NaHoP2O7 in P21/c; r²SCAN; EFG tensor eigenvalue V_zz for Na -0.69 ×10²¹ V/m²; asymmetry parameter of the electric field gradient at Na 0.32; absolute value of eQV_zz/h at the sodium nucleus 1.74 MHz; highest Na NQR frequency 0.886 MHz
CrMo₈ in I4/mmm; r²SCAN; EFG tensor eigenvalue V_zz for Cr 1.16 ×10²¹ V/m²; asymmetry parameter of the electric field gradient at Cr 0.00; absolute value of eQV_zz/h at the chromium nucleus 4.20 MHz; highest Cr NQR frequency 2.10 MHz
LaNbRh2Bi2 in Pmn21; r²SCAN; EFG tensor eigenvalue V_zz for La -4.75 ×10²¹ V/m²; asymmetry parameter of the electric field gradient at La 0.61; absolute value of eQV_zz/h at the lanthanum nucleus 23.6 MHz; highest La NQR frequency 4.87 MHz; EFG tensor eigenvalue V_zz for Nb 1.54 ×10²¹ V/m²; asymmetry parameter of the electric field gradient at Nb 0.06
NiLi₂Cs₂F₆ in C2/m; r2SCAN+U; EFG tensor eigenvalue V_zz for Cs -7.33 ×10²¹ V/m²; asymmetry parameter of the electric field gradient at Cs 0.27; absolute value of eQV_zz/h at the cesium nucleus 0.608 MHz; highest Cs NQR frequency 0.129 MHz; EFG tensor eigenvalue V_zz for Li 0.104 ×10²¹ V/m²; asymmetry parameter of the electric field gradient at Li 0.62
InZn₂Rh in I4/mmm; r²SCAN; EFG tensor eigenvalue V_zz for Rh -4.79 ×10²¹ V/m²; asymmetry parameter of the electric field gradient at Rh 0.00; EFG tensor eigenvalue V_zz for Zn -2.29 ×10²¹ V/m²; asymmetry parameter of the electric field gradient at Zn 0.00; absolute value of eQV_zz/h at the zinc nucleus 6.76 MHz; highest Zn NQR frequency 2.03 MHz
Zr2Ti4Co3N3 in C2/c; r²SCAN; EFG tensor eigenvalue V_zz for Zr 2.74 ×10²¹ V/m²; asymmetry parameter of the electric field gradient at Zr 0.41; absolute value of eQV_zz/h at the zirconium nucleus 11.6 MHz; highest Zr NQR frequency 3.39 MHz
Pd₄MgY in F4̄3m; r²SCAN; EFG tensor eigenvalue V_zz for Y 0.00 ×10²¹ V/m²; EFG tensor eigenvalue V_zz for Mg 0.00 ×10²¹ V/m²; EFG tensor eigenvalue V_zz for Pd -8.16 ×10²¹ V/m²; asymmetry parameter of the electric field gradient at Pd 0.00; absolute value of eQV_zz/h at the palladium nucleus 130 MHz; highest Pd NQR frequency 39.0 MHz
Rb2BaGeBr6 in P21/c; r2SCAN+rVV10; EFG tensor eigenvalue V_zz for Rb -1.99 ×10²¹ V/m²; asymmetry parameter of the electric field gradient at Rb 0.39; absolute value of eQV_zz/h at the rubidium nucleus 6.42 MHz; highest Rb NQR frequency 3.29 MHz; EFG tensor eigenvalue V_zz for Ba 1.56 ×10²¹ V/m²; asymmetry parameter of the electric field gradient at Ba 0.06